First-principles data

crystal & symmetry & case & method & remark & result \\
\hline
rhombohedral B4C & R-3m & - & vdW-DF2 & - & elastic constant C33 520 GPa; elastic constant C44 157 GPa; elastic constant C66 202 GPa \\
cubic MgHg3S4 & P-43m, #215 & temperature: 300 & HSE06 & - & HSE06 lattice thermal conductivity κ_lat in the c direction at 300 K from the phonon Boltzmann equation 1.25 W/(m·K) \\
Mg3Ag6Al2 & P-1 & - & r²SCAN & - & density of electronic states at εF 0.25 per eV per atom \\
tetragonal NbRu2Cu & P4/mmm, #123 & - & PBEsol & - & direction-averaged ρλ 7.451 10⁻¹⁶ Ω m²; basal-plane ρλ 6.432 10⁻¹⁶ Ω m²; product of resistivity and electron mean free path along the c direction 10.91 10⁻¹⁶ Ω m²; Hill-averaged Poisson ratio 0.313; speed of sound (longitudinal, polycrystalline) 6.125 km s⁻¹; aggregate shear-wave velocity VS 3.195 km s⁻¹ \\
(100)-oriented orthorhombic Ga3NPAs surface & Imm2, #44 & 7.4 Å film & PBEsol & - & E_vac − E_CBM 4.73 eV \\
SrCoF5 & C2/c & - & r2SCAN+U & - & modulus of the cobalt nuclear quadrupole coupling e²Qq/h 152 MHz; highest Co NQR frequency 32.1 MHz \\
trigonal BiAs2Te3 & P-3m1, #164 & +3.6% shear strain between [1-100] and [0001] & PBEsol+D3(BJ) & - & E_strained − E_unstrained 7.305 meV/atom; tangential stress 2.372 GPa \\
orthorhombic Sr2IrCuAl4 & Amm2, #38 & - & r²SCAN & - & enthalpy of formation -0.52 eV per atom \\
LuCl & P-6m2 & - & r²SCAN & - & volumetric mass density 8.22 g cm⁻³; E_compound − E_competing phases 349 meV/atom; cohesive energy 4.18 eV per atom; D(EF) 0.07 per eV per atom \\
triclinic Ba3SrCa2W2O12 & P1, #1 & - & r²SCAN & - & ν of the strongest IR band 571 1/cm; infrared intensity IIR of the strongest IR-active phonon 2671 km/mol; sum of IR intensities 20722 km/mol; highest polar LO phonon frequency 827 1/cm \\
orthorhombic CsHoCdTe3 & Cmcm, #63 & Te-site F (F(Te)), site 8f at 0 0.38 0.54, in the growth that favours it most & r2SCAN+rVV10 with HSE06 band edges & further charges may be stable & formation energy ΔEf with the Fermi level at the center of the bandgap 1.85 eV \\
maricite sodium iron(II) phosphate & - & - & r2SCAN+U & - & enthalpy of formation -2.30 eV per atom \\
tetragonal In(001)/trigonal SrMg2As2(10-11) interface, fit 4 & - & - & r2SCAN+rVV10 & this method failed a lab check: work of separation & work of separation 0.691 J m⁻² \\
junction between LaAlxLu1−xO3 (x = 0.5) and PbHfxTi1−xO3 (x = 0.75) on LaAl0.5Lu0.5O3(001) & - & - & a dielectric-dependent hybrid + SOC & - & ΔEv (first layer relative to the second layer) -0.668 eV; calculated energy gap of the first layer 6.499 eV; calculated energy gap of the second layer 2.974 eV \\
monoclinic Ag4Au3Sn2 & C2/m, #12 & - & r²SCAN & - & ε2 at 0.5 eV excluding the intraband (Drude) term 138; ε2 at 0.75 eV excluding the intraband (Drude) term 98; ε2 at 1 eV excluding the intraband (Drude) term 48; ε2 at 1.25 eV excluding the intraband (Drude) term 30; ε2 at 1.5 eV excluding the intraband (Drude) term 22; ε2 at 2 eV excluding the intraband (Drude) term 13 \\
monoclinic SiC3H9Cl & P2_1/m, #11 & - & r2SCAN+rVV10 & - & electron effective mass along b 0.53 m0; conduction-band effective mass at 18° from [10−1] 0.55 m0; conduction-band effective mass at 22° from [101] 0.57 m0 \\
tetragonal perovskite strontium tantalum oxynitride & - & - & r²SCAN & - & elastic stiffness C11 327 GPa; elastic stiffness C12 100 GPa; elastic stiffness C13 115 GPa; elastic stiffness C33 482 GPa; elastic stiffness C44 128 GPa; elastic stiffness C66 144 GPa \\
chalcopyrite zinc germanium diphosphide & I-42d, #122 & - & r²SCAN & - & energy offset between the first and second valence bands 0.01 eV \\
monoclinic Cu2HgGeSe2S2 & C2, #5 & S-site F (F(S)), in the growth that favours it most & r2SCAN with HSE06 band edges & - & formation energy E_f of the defect with charge +1 for a Fermi level at the top of the valence band 0.42 eV; formation energy E_f of the defect with charge 0 for a Fermi level at the top of the valence band 1.18 eV; formation energy E_f of the defect with charge -1 for a Fermi level at the top of the valence band 1.93 eV; formation energy E_f of the defect with charge -2 for a Fermi level at the top of the valence band 3.42 eV \\
tetragonal Hf3Ge(100)/tetragonal CaMoO4(001) interface & - & - & r2SCAN+rVV10 & this method failed a lab check: work of separation & work of separation 2.73 J m⁻² \\
triclinic C13H10N2O2 & P-1, #2 & - & r2SCAN+rVV10 & - & m*_DOS (electrons) 11 m0; effective density of states in the conduction band at 300 K 9.6e+20 per cm³; spacing of the two lowest CBs 0.00 eV; effective mass of holes 3.4 m0; density of states effective mass of holes 7.4 m0; Nv at 300 K 5e+20 per cm³ \\
Tl3Pm2TbTe6 & C2/m & - & HSE06 & 4f levels left out & calculated E_gap 0.92 eV \\
monoclinic La2Ru2Ga2C & C2/m, #12 & - & r²SCAN & - & phonon energy at which the cumulative resistivity at 77 K reaches 50% of its total 10 meV \\
orthorhombic K2P3 & Fmmm, #69 & - & r2SCAN+rVV10 & - & square root of the a-axis mean-square displacement of K at 298 K 0.154 Å; RMS atomic displacement (K, b axis, 298 K) 0.140 Å; rms displacement of K along c at 298 K 0.157 Å; square root of the a-axis mean-square displacement of P at 298 K 0.124 Å; RMS atomic displacement (P, b axis, 298 K) 0.165 Å; rms displacement of P along c at 298 K 0.132 Å \\